alpha-manganese molybdate | r²SCAN+U | calculated density 4.14 g/cc | energy relative to the most stable decomposition products 18 meV per atom [lab value: density = 4.05 g/cm³ (α, 297 K, pycnometry)]
orthorhombic C5H9DyN2O8 (space group C2221, #20) | r²SCAN+rVV10 | distance between the nearest nitrogen and hydrogen atoms 1.02 Å | distance between the nearest hydrogen and carbon atoms 1.09 Å | distance between the nearest carbon and oxygen atoms 1.25 Å | distance between the nearest dysprosium and oxygen atoms 2.28 Å
orthorhombic BaCu(SeO3)2 (space group Pmn21, #31) | DFT (r2SCAN) | mh* along b 1.0 m₀ | effective hole mass parallel to a 44 m₀
monoclinic MnTaO4 (space group C2/m, #12) | r²SCAN with spin–orbit coupling | Mn orbital magnetic moment (spin quantization axis along b) -0.025 μB
tetragonal MgAs2 (space group I4122, #98), substitutional Se impurity at the As site, in the growth environment that most promotes this defect | r²SCAN with HSE06 band edges | defect formation energy E^f for a mid-gap Fermi level 1.47 eV
RbLiZnCl4 (space group P21/m) | r²SCAN+rVV10 | mh* along b 0.69 m₀ | effective hole mass parallel to a 14 m₀
rhombohedral NaAg2MnBr6 (space group R3, #146) | r²SCAN+U+rVV10 | magnetic moment on the manganese atom 4.55 μB
defect chalcopyrite zinc aluminum selenide, p-type conduction | r²SCAN with spin–orbit coupling | largest ratio of power factor to scattering time at 300 K with a thermopower of at least 100 μV/K in magnitude 18 ×10¹⁰ W/(m K² s)
hexagonal Cs2TeF6 (space group P63mc, #186) | r²SCAN shifted to the HSE06 gap | refractive index n (λ → ∞) 1.56 | high-frequency dielectric constant 2.44 | refractive index n (λ = 589 nm) 1.58 | double refraction at long wavelengths 0.054 | birefringence (λ = 589 nm) 0.059 | Abbe number 45
Hf2Be17 (space group P63/mmc) | DFT (r2SCAN) | g(EF) 0.13 per eV per atom
tetragonal YIrGa4Al (space group P4/mmm, #123) | DFT (r2SCAN) | Im ε_inter at ħω = 0.5 eV 37 | Im ε_inter at ħω = 0.75 eV 38 | Im ε_inter at ħω = 1 eV 34 | Im ε_inter at ħω = 1.25 eV 25 | Im ε_inter at ħω = 1.5 eV 21 | Im ε_inter at ħω = 2 eV 20
orthorhombic CuAg9 (space group Cmmm, #65) | DFT (r2SCAN) | Cu 3d PDOS at EF (states/eV/Cu atom) 0.081 | Ag 4d PDOS at EF (states/eV/Ag atom) 0.041